formula & theory & remark & result \\
\hline
vertical PtSTe/ZrSSe heterostructure of monolayers & r²SCAN+rVV10 with HSE06 band edges & unreliable, as it has next to no gap; this method failed a lab check: barrier for holes & ΔE$_v$ (ZrSSe relative to PtSTe) -1.11 eV \\
vertical MoSTe/SnS$_2$ heterostructure of monolayers & r²SCAN+rVV10 with HSE06 band edges & unreliable, as it has next to no gap; this method failed a lab check: barrier for holes & ΔE$_v$ (SnS$_2$ relative to MoSTe) -2.044 eV \\
vertical HfNCl/In2Se3-tet heterostructure of monolayers & r²SCAN+rVV10 with HSE06 band edges & this method failed a lab check: barrier for holes & ΔE$_v$ (In$_2$Se$_3$-tet relative to HfNCl) 1.991 eV \\
MoTe2 on PtSeTe & r²SCAN+rVV10 with HSE06 band edges & this method failed a lab check: barrier for holes & ΔE$_v$ (PtSeTe relative to MoTe$_2$) 0.301 eV \\
vertical InSe/MoSe$_2$ heterostructure of monolayers & r²SCAN+rVV10 with HSE06 band edges & this method failed a lab check: barrier for holes & ΔE$_v$ (MoSe$_2$ relative to InSe) 0.820 eV \\
vertical PtTe$_2$/MoS$_2$ heterostructure of monolayers & r²SCAN+rVV10 with HSE06 band edges & this method failed a lab check: barrier for holes & ΔE$_v$ (MoS$_2$ relative to PtTe$_2$) -1.60 eV \\
vertical In2Se3-tet/In2Se3-oct heterostructure of monolayers & r²SCAN+rVV10 with HSE06 band edges & unreliable, as it has next to no gap; this method failed a lab check: barrier for holes & ΔE$_v$ (In$_2$Se$_3$-oct relative to In$_2$Se$_3$-tet) -1.236 eV \\
vertical MoTe$_2$/GeSe heterostructure of monolayers & r²SCAN+rVV10 with HSE06 band edges & this method failed a lab check: barrier for holes & ΔE$_v$ (GeSe relative to MoTe$_2$) 0.120 eV \\
ZrSeS on Mo0.5W0.5Se2 & r²SCAN+rVV10 with HSE06 band edges & this method failed a lab check: barrier for holes & ΔE$_v$ (Mo$_{0.5}$W$_{0.5}$Se$_2$ relative to ZrSeS) 0.754 eV \\
MoSSe on Mo0.5W0.5Se2 & r²SCAN+rVV10 with HSE06 band edges & this method failed a lab check: barrier for holes & ΔE$_v$ (Mo$_{0.5}$W$_{0.5}$Se$_2$ relative to MoSSe) 0.161 eV \\
vertical WTe$_2$/HfSSe heterostructure of monolayers & r²SCAN+rVV10 with HSE06 band edges & unreliable, as it has next to no gap; this method failed a lab check: barrier for holes & ΔE$_v$ (HfSSe relative to WTe$_2$) -1.37 eV \\
vertical MoTeSe/HfS$_2$ heterostructure of monolayers & r²SCAN+rVV10 with HSE06 band edges & this method failed a lab check: barrier for holes & ΔE$_v$ (HfS$_2$ relative to MoTeSe) -1.06 eV \\
vertical Mo$_x$W$_{1-x}$Te$_2$ (x = 0.75)/MoSeTe heterostructure of monolayers & r²SCAN+rVV10 with HSE06 band edges & this method failed a lab check: barrier for holes & ΔE$_v$ (MoSeTe relative to Mo$_{0.75}$W$_{0.25}$Te$_2$) -0.023 eV \\
vertical GaS/PtSeTe heterostructure of monolayers & r²SCAN+rVV10 with HSE06 band edges & this method failed a lab check: barrier for holes & ΔE$_v$ (PtSeTe relative to GaS) 2.00 eV \\